Simulation summary

[r2SCAN] cobalt aluminum germanide (Co4AlGe) in Pmc2_1: germanium 4p occupation number per atom = 3.1, E_F-referenced center of mass of the occupied Ge 4p partial DOS = -4.84 eV
[r2SCAN] Ce2 O9 P2 in Cmce: oxygen 2p occupation number per atom = 4.8, mean energy of the filled oxygen 2p states measured from the valence band edge = -2.23 eV
[r2SCAN+U] MnP2O7 in P-1: manganese 3d occupation number per atom = 4.7, mean energy of the filled manganese 3d states measured from the valence band edge = -4.24 eV, phosphorus 3p occupation number per atom = 1.1, mean energy of the filled phosphorus 3p states measured from the valence band edge = -5.43 eV, oxygen 2p occupation number per atom = 5.0, mean energy of the filled oxygen 2p states measured from the valence band edge = -3.07 eV
[r2SCAN] LaYO2(O2) in Cm: oxygen 2p occupation number per atom = 4.6, mean energy of the filled oxygen 2p states measured from the valence band edge = -2.17 eV
[r2SCAN] titanium ruthenium gallium boride (Ti2Ru5GaB2) in P4/mbm: titanium 3d occupation number per atom = 2.7, E_F-referenced center of mass of the occupied Ti 3d partial DOS = -2.02 eV, ruthenium 4d occupation number per atom = 7.3, E_F-referenced center of mass of the occupied Ru 4d partial DOS = -2.66 eV, gallium 4s occupation number per atom = 1.0, E_F-referenced center of mass of the occupied Ga 4s partial DOS = -7.31 eV
[r2SCAN+rVV10] strontium cadmium bismuth iodide (SrCdBiI) in R-3m: iodine 5p occupation number per atom = 5.7, mean energy of the filled iodine 5p states measured from the valence band edge = -3.21 eV
[r2SCAN] Mg-Pd-Ga compound Mg4PdGa3 in P4/mmm: palladium 4d occupation number per atom = 9.6, E_F-referenced center of mass of the occupied Pd 4d partial DOS = -3.23 eV, gallium 4s occupation number per atom = 1.6, E_F-referenced center of mass of the occupied Ga 4s partial DOS = -6.13 eV, gallium 4p occupation number per atom = 2.9, E_F-referenced center of mass of the occupied Ga 4p partial DOS = -3.00 eV
[r2SCAN] rhodium palladium silicide (RhPdSi) in F-43m: rhodium 4d occupation number per atom = 8.5, E_F-referenced center of mass of the occupied Rh 4d partial DOS = -2.59 eV, palladium 4d occupation number per atom = 9.2, E_F-referenced center of mass of the occupied Pd 4d partial DOS = -3.72 eV, silicon 3p occupation number per atom = 2.6, E_F-referenced center of mass of the occupied Si 3p partial DOS = -4.38 eV
[r2SCAN] strontium iridium fluoride (SrIrF6) in R-3: iridium 5d occupation number per atom = 6.4, mean energy of the filled iridium 5d states measured from the valence band edge = -3.28 eV, fluorine 2p occupation number per atom = 5.6, mean energy of the filled fluorine 2p states measured from the valence band edge = -4.56 eV
[r2SCAN] O14 Rh1 Si2 Sr8 in C2: rhodium 4d occupation number per atom = 7.0, mean energy of the filled rhodium 4d states measured from the valence band edge = -3.16 eV, silicon 3p occupation number per atom = 0.9, mean energy of the filled silicon 3p states measured from the valence band edge = -5.04 eV, oxygen 2p occupation number per atom = 5.2, mean energy of the filled oxygen 2p states measured from the valence band edge = -3.08 eV
[r2SCAN+rVV10] Cs2NaInAt6 in Fm-3m: astatine 6p occupation number per atom = 5.4, mean energy of the filled astatine 6p states measured from the valence band edge = -1.29 eV
[r2SCAN+rVV10] C10H13N2O7Re in P-1: carbon 2p occupation number per atom = 2.4, mean energy of the filled carbon 2p states measured from the valence band edge = -5.34 eV, oxygen 2p occupation number per atom = 4.6, mean energy of the filled oxygen 2p states measured from the valence band edge = -4.76 eV
[r2SCAN] PdPt5Bi in P4/mmm: palladium 4d occupation number per atom = 9.2, E_F-referenced center of mass of the occupied Pd 4d partial DOS = -2.71 eV, platinum 5d occupation number per atom = 9.0, E_F-referenced center of mass of the occupied Pt 5d partial DOS = -3.03 eV, bismuth 6s occupation number per atom = 1.8, E_F-referenced center of mass of the occupied Bi 6s partial DOS = -11.39 eV
[r2SCAN] strontium platinum silver arsenide (Sr2Pt4AgAs3) in P-4m2: platinum 5d occupation number per atom = 9.1, E_F-referenced center of mass of the occupied Pt 5d partial DOS = -3.43 eV, silver 4d occupation number per atom = 9.8, E_F-referenced center of mass of the occupied Ag 4d partial DOS = -4.91 eV, arsenic 4s occupation number per atom = 1.7, E_F-referenced center of mass of the occupied As 4s partial DOS = -11.87 eV
[r2SCAN] Ge1 La1 Rh2 Sb1 in P4/nmm: antimony 5p occupation number per atom = 3.3, E_F-referenced center of mass of the occupied Sb 5p partial DOS = -3.85 eV
[r2SCAN] Sc-Zn compound ScZn3 in Pnma: scandium 3d occupation number per atom = 2.3, E_F-referenced center of mass of the occupied Sc 3d partial DOS = -1.62 eV, zinc 3d occupation number per atom = 10, E_F-referenced center of mass of the occupied Zn 3d partial DOS = -7.43 eV
[r2SCAN+rVV10] C20H22AuF6N2O6Sb in P-1: oxygen 2p occupation number per atom = 4.1, mean energy of the filled oxygen 2p states measured from the valence band edge = -4.58 eV, fluorine 2p occupation number per atom = 5.6, mean energy of the filled fluorine 2p states measured from the valence band edge = -4.52 eV
[r2SCAN] La-Ag-Ga compound La3Ag3Ga in C2/m: lanthanum 5d occupation number per atom = 2.2, E_F-referenced center of mass of the occupied La 5d partial DOS = -1.65 eV, lanthanum 4f occupation number per atom = 0.1, E_F-referenced center of mass of the occupied La 4f partial DOS = -1.44 eV, silver 4d occupation number per atom = 9.7, E_F-referenced center of mass of the occupied Ag 4d partial DOS = -5.17 eV
[r2SCAN] TiV3Al2C2 in P3m1: carbon 2p occupation number per atom = 3.3, E_F-referenced center of mass of the occupied C 2p partial DOS = -4.35 eV
[r2SCAN] strontium zirconium iridium oxide (Sr2ZrIrO6) in I4/m: zirconium 4d occupation number per atom = 2.0, E_F-referenced center of mass of the occupied Zr 4d partial DOS = -4.87 eV, iridium 5d occupation number per atom = 6.7, E_F-referenced center of mass of the occupied Ir 5d partial DOS = -3.71 eV, oxygen 2p occupation number per atom = 5.1, E_F-referenced center of mass of the occupied O 2p partial DOS = -4.12 eV
[r2SCAN] Ca2Ir3ZnGe4 in P-4m2: iridium 5d occupation number per atom = 8.2, E_F-referenced center of mass of the occupied Ir 5d partial DOS = -2.98 eV, zinc 3d occupation number per atom = 9.9, E_F-referenced center of mass of the occupied Zn 3d partial DOS = -7.79 eV, germanium 4s occupation number per atom = 1.5, E_F-referenced center of mass of the occupied Ge 4s partial DOS = -9.38 eV
[r2SCAN] cerium ruthenium phosphide (Ce5Ru19P12) in P-62m: phosphorus 3p occupation number per atom = 3.3, E_F-referenced center of mass of the occupied P 3p partial DOS = -5.01 eV
[r2SCAN] Y-Au-Ga-Al compound YAu4GaAl2 in R-3m: yttrium 4d occupation number per atom = 2.1, E_F-referenced center of mass of the occupied Y 4d partial DOS = -2.56 eV, gold 5d occupation number per atom = 9.6, E_F-referenced center of mass of the occupied Au 5d partial DOS = -5.37 eV, gallium 4s occupation number per atom = 1.3, E_F-referenced center of mass of the occupied Ga 4s partial DOS = -6.41 eV
[r2SCAN+rVV10] C4H8Cl4N3O2P3 in Cc: oxygen 2p occupation number per atom = 4.8, mean energy of the filled oxygen 2p states measured from the valence band edge = -3.81 eV, nitrogen 2p occupation number per atom = 4.4, mean energy of the filled nitrogen 2p states measured from the valence band edge = -2.62 eV, chlorine 3p occupation number per atom = 5.2, mean energy of the filled chlorine 3p states measured from the valence band edge = -2.64 eV
[r2SCAN] Sc-Zr-Pt-Sn compound ScZr4Pt5Sn5 in R3m: scandium 3d occupation number per atom = 1.7, E_F-referenced center of mass of the occupied Sc 3d partial DOS = -1.85 eV, zirconium 4d occupation number per atom = 2.9, E_F-referenced center of mass of the occupied Zr 4d partial DOS = -2.17 eV, platinum 5d occupation number per atom = 8.9, E_F-referenced center of mass of the occupied Pt 5d partial DOS = -3.70 eV
[r2SCAN] aluminum cesium sulfate (CsAl(SO4)2) in P-3m1: oxygen 2p occupation number per atom = 5.0, mean energy of the filled oxygen 2p states measured from the valence band edge = -3.10 eV
[r2SCAN+rVV10] BiC3N3H6S6 in P-1: nitrogen 2p occupation number per atom = 3.9, mean energy of the filled nitrogen 2p states measured from the valence band edge = -6.40 eV, hydrogen 1s occupation number per atom = 0.5, mean energy of the filled hydrogen 1s states measured from the valence band edge = -8.23 eV, sulfur 3p occupation number per atom = 4.3, mean energy of the filled sulfur 3p states measured from the valence band edge = -1.97 eV
[r2SCAN+U] barium indium plutonium oxide (Ba3In2PuO9) in P-3m1: plutonium 6d occupation number per atom = 1.8, mean energy of the filled plutonium 6d states measured from the valence band edge = -3.54 eV, plutonium 5f occupation number per atom = 4.7, mean energy of the filled plutonium 5f states measured from the valence band edge = -2.14 eV, oxygen 2p occupation number per atom = 4.9, mean energy of the filled oxygen 2p states measured from the valence band edge = -2.07 eV
[r2SCAN] C16 Zr2Ni in I4/mcm: zirconium 4d occupation number per atom = 3.2, E_F-referenced center of mass of the occupied Zr 4d partial DOS = -1.59 eV, nickel 3d occupation number per atom = 8.8, E_F-referenced center of mass of the occupied Ni 3d partial DOS = -2.36 eV
[r2SCAN+rVV10] sodium bismuth plutonium telluride (Na3BiPu2Te6) in C2/m: bismuth 6s occupation number per atom = 2.0, mean energy of the filled bismuth 6s states measured from the valence band edge = -10.57 eV, bismuth 6p occupation number per atom = 2.4, plutonium 6d occupation number per atom = 2.1, plutonium 5f occupation number per atom = 5.3, mean energy of the filled plutonium 5f states measured from the valence band edge = -0.66 eV
[r2SCAN+rVV10] C6H16I4N2Pb in P2_1/c: lead 6p occupation number per atom = 1.6, mean energy of the filled lead 6p states measured from the valence band edge = -3.21 eV, carbon 2p occupation number per atom = 3.0, mean energy of the filled carbon 2p states measured from the valence band edge = -4.98 eV, iodine 5p occupation number per atom = 5.5, mean energy of the filled iodine 5p states measured from the valence band edge = -1.22 eV
[r2SCAN] Mg-Pd-Al compound MgPd9Al2 in P4/mmm: palladium 4d occupation number per atom = 9.4, E_F-referenced center of mass of the occupied Pd 4d partial DOS = -2.74 eV, aluminum 3p occupation number per atom = 1.9, E_F-referenced center of mass of the occupied Al 3p partial DOS = -3.90 eV